{"compound": "h-GaTe", "system": "no spin", "method": "r2SCAN+rVV10", "density [g/cm³]": 5.38, "cohesive energy [eV/atom]": 3.18, "expt.": "GaTe (monoclinic, C2/m): density = 5.44 g/cm³"}
{"compound": "melt-quenched amorphous hafnium lanthanum tungsten oxide (Hf0.57La0.23W0.2O2.085)", "method": "r2SCAN+rVV10", "remark": "a learned potential made the glass", "density [g/cm³]": 7.843, "Young's modulus [GPa]": 97.5, "mean coordination of the cations": 6.32, "mean bond length [Å]": 2.171, "formation energy [eV/atom]": -3.39}
{"compound": "Cu6ZnSn", "space_group": "P21/m", "method": "DFT (r2SCAN)", "density [g/cm³]": 9.05, "energy above competing phases [meV/atom]": 28, "cohesive energy [eV/atom]": 3.52, "states at Fermi level [per eV per atom]": 0.27}
{"compound": "BiNi2Mg", "space_group": "P-3", "method": "r2SCAN+rVV10", "density [g/cm³]": 8.31, "energy above competing phases [meV/atom]": 99, "cohesive energy [eV/atom]": 3.60, "states at Fermi level [per eV per atom]": 0.56}
{"compound": "ThNF", "space_group": "R-3m", "method": "DFT (r2SCAN)", "density [g/cm³]": 9.34, "energy above competing phases [meV/atom]": -121, "cohesive energy [eV/atom]": 7.00}
{"compound": "AgNdOS", "space_group": "P4/nmm", "method": "DFT (r2SCAN)", "density [g/cm³]": 6.83, "energy above competing phases [meV/atom]": 21}
{"compound": "CeSbSe", "space_group": "P4/nmm", "method": "r2SCAN+rVV10", "density [g/cm³]": 6.99, "energy above competing phases [meV/atom]": -112, "cohesive energy [eV/atom]": 4.94, "states at Fermi level [per eV per atom]": 0.30}
{"compound": "WVO4", "space_group": "Cmmm", "method": "r2SCAN+U", "density [g/cm³]": 7.57, "energy above competing phases [meV/atom]": -20}
{"compound": "BaHgTe2", "space_group": "I4/mcm", "method": "r2SCAN+rVV10", "density [g/cm³]": 6.43, "energy above competing phases [meV/atom]": 52, "cohesive energy [eV/atom]": 3.07}
{"compound": "amorphous Hf93Al7 oxynitride with 31% N", "method": "r2SCAN+rVV10", "remark": "a learned potential made the glass", "density [g/cm³]": 9.65}
{"compound": "LuAP (AlLuO3)", "method": "DFT (r2SCAN)", "density [g/cm³]": 8.37, "energy above competing phases [meV/atom]": 8, "cohesive energy [eV/atom]": 6.90, "expt.": "density = 8.34 g/cm³ (perovskite, single crystal)"}
{"compound": "Sc8Gd7BaHO15", "space_group": "Cm", "method": "DFT (r2SCAN)", "density [g/cm³]": 5.33, "energy above competing phases [meV/atom]": 152, "cohesive energy [eV/atom]": 6.22}
{"compound": "Rb2MgF2I2", "space_group": "I4/mmm", "method": "DFT (PBEsol)", "density [g/cm³]": 4.451, "mean distance to the nearest neighbour [Å]": 2.642, "lattice constant a [Å]": 4.573, "lattice constant c [Å]": 17.38, "mean distance from the Mg site to its 4 nearest neighbours [Å]": 2.287}
{"compound": "CuSn2SbTe4", "space_group": "R3m", "method": "DFT (r2SCAN)", "density [g/cm³]": 6.39, "energy above competing phases [meV/atom]": 37, "cohesive energy [eV/atom]": 2.91}
{"compound": "CuNaTe", "space_group": "I4_1md", "method": "DFT (r2SCAN)", "density [g/cm³]": 4.84, "energy above competing phases [meV/atom]": 70, "cohesive energy [eV/atom]": 2.96}
{"compound": "ZnRh2Ti3", "space_group": "P4/mmm", "method": "DFT (r2SCAN)", "remark": "elastically unstable", "density [g/cm³]": 7.70}
{"compound": "melt-quenched amorphous SbTe3", "method": "r2SCAN+rVV10", "remark": "a learned potential made the glass", "density [g/cm³]": 5.91}
{"compound": "Pt3Hf", "space_group": "Pmmn", "method": "DFT (r2SCAN)", "density [g/cm³]": 19.57, "energy above competing phases [meV/atom]": 86, "cohesive energy [eV/atom]": 6.92, "states at Fermi level [per eV per atom]": 0.30}
{"compound": "TeO", "space_group": "P4_2/mnm", "method": "r2SCAN+rVV10", "density [g/cm³]": 4.85, "energy above competing phases [meV/atom]": 163, "cohesive energy [eV/atom]": 3.35, "states at Fermi level [per eV per atom]": 0.23, "expt.": "TeO (amorphous): density = 5.68 g/cm³"}
{"compound": "Lu2Sc4WN8", "space_group": "Cm", "method": "DFT (r2SCAN)", "density [g/cm³]": 7.35, "cohesive energy [eV/atom]": 6.50}
{"compound": "FeMgF4", "space_group": "Cmmm", "method": "r2SCAN+U", "density [g/cm³]": 3.73, "energy above competing phases [meV/atom]": 13}
{"compound": "AlGaNi2S5", "space_group": "Pmc2_1", "method": "r2SCAN+rVV10", "density [g/cm³]": 3.85, "energy above competing phases [meV/atom]": 31, "cohesive energy [eV/atom]": 4.33, "states at Fermi level [per eV per atom]": 0.05}
{"compound": "NbTiN2", "space_group": "P6_3/mmc", "method": "DFT (r2SCAN)", "density [g/cm³]": 6.94, "energy above competing phases [meV/atom]": 43, "cohesive energy [eV/atom]": 6.76, "states at Fermi level [per eV per atom]": 0.56}
{"compound": "MgSiAsP", "space_group": "I2_12_12_1", "method": "DFT (r2SCAN)", "density [g/cm³]": 2.98, "energy above competing phases [meV/atom]": 5, "cohesive energy [eV/atom]": 3.63}